{"formula": "Y4InC2Bi", "sg": "P-6m2", "xc": "r2SCAN", "unit cell volume (Z = 1) [Å³]": 183.2, "volume per atom [Å³]": 22.90}
{"formula": "HfCu2Se2Te", "sg": "C2/m", "xc": "PBEsol", "unit cell volume (Z = 4) [Å³]": 532.8}
{"formula": "potassium scandium fluoride K2ScF5", "sg": "P4/mmm", "xc": "r2SCAN+D3(BJ)-ATM", "unit cell volume [Å³]": 145.9, "number of atoms in the cell": 8}
{"formula": "Cu2PtY3Cd2Mg", "sg": "Amm2", "xc": "PET-OMat-S (machine-learned potential)", "unit cell volume (Z = 2) [Å³]": 389.0, "volume per atom [Å³]": 21.61}
{"formula": "Pt2In2Te5", "sg": "P2/m", "xc": "r2SCAN+rVV10", "unit cell volume (Z = 1) [Å³]": 290.4}
{"formula": "Ni4AgPdSn8", "sg": "C2/m", "xc": "HISS", "unit cell volume (Z = 2) [Å³]": 533.1}
{"formula": "intermetallic NiCu2", "sg": "Fm-3m", "xc": "MACE-MPA-0 (machine-learned potential)", "unit cell volume [Å³]": 168.9, "number of formula units Z": 4}
{"formula": "bcc chromium", "xc": "MS2", "unit cell volume [Å³]": 24.26, "number of atoms in the cell": 2}
{"formula": "rock-salt rubidium fluoride", "xc": "r2SCAN+rVV10", "unit cell volume (8 atoms) [Å³]": 174.6}
{"formula": "intermetallic Li10ZnAgCu2", "sg": "C2", "xc": "r2SCAN+D3(BJ)", "unit cell volume [Å³]": 413.1, "number of formula units Z": 2}
{"formula": "CsScTe2O8", "sg": "P-3m1", "xc": "r2SCAN", "unit cell volume [Å³]": 244.6, "number of atoms in the cell": 12}
{"formula": "gold chromium indium oxide Au2CrInO4", "sg": "C2/m", "xc": "PET-OMat-S (machine-learned potential)", "remark": "not the ground state", "unit cell volume [Å³]": 223.2, "number of formula units Z": 2}